{"formula": "ZrHfSrBaO6", "sg": "P2/m, no. 10", "xc": "GGA-PBE", "remark": "doubtful: the cell and its end members may not have kept one structure", "energy of mixing from BaSrZr2O6 and BaSrHf2O6 in the Cmmm structure [meV/atom]": 0.109}